Al3Ga2Sb2As3 [Cm, No. 8], -1% biaxial strain in the (001) plane
functional: HSE06
a-axis lattice constant: 13.63 Å
unit-cell parameter b: 4.112 Å
lattice parameter c: 10.16 Å
theoretical density: 4.587 g cm⁻³
average nearest-neighbour interatomic distance: 2.489 Å
distance from gallium to the closest atom in its first coordination shell: 2.446 Å

BaPt3Ni2 [P6/mmm, No. 191]
functional: r2SCAN
lowest zone-center optical phonon frequency (negative if imaginary): 85.98 cm-1

PdSe6Br2 [P-1]
functional: r2SCAN+rVV10
remark: without LO-TO splitting
highest optical phonon frequency at Γ: 275 cm-1

zirconium trisulphide [Cmcm, No. 63], point defect As_S, site 8g at 0.2 0.91 0.25
functional: r2SCAN+rVV10 with HSE06 band edges
transition level ε(0/−) measured from the VBM: 1.21 eV
transition level ε(0/−) measured down from the CBM: 0.61 eV